DFT results

crystal, symmetry, system, theory, κL along a in a single 100 nm grain [W/(m K)], κL along b in a single 100 nm grain [W/(m K)], κL along c in a single 100 nm grain [W/(m K)]
In2Te3, Imm2, at a temperature of 600 K, r2SCAN+rVV10, 1.0, 0.53, 0.45
CaO6SnW, P-31c, at a temperature of 600 K, r2SCAN meta-GGA, 2.6, 2.6, 1.4